First-principles data

| Formula | Symmetry | System | Functional | Result |
|---|---|---|---|---|
| InAlSe3 | C2/m | - | r²SCAN+rVV10 | m*_DOS,h 4.3 m₀; valence-band effective DOS at room temperature 2.2e+20 per cm³; E(VB) − E(VB−1) 0.21 eV |
| (11-1) K4Ge(P2S6)2 surface | C2/c | S-terminated, with a half-occupied layer of K, S, S and K beneath | r²SCAN+rVV10 | occupied surface-state energy referenced to the valence band top 0.19 eV; direction-averaged surface stress (tensile positive) 0.0 N/m |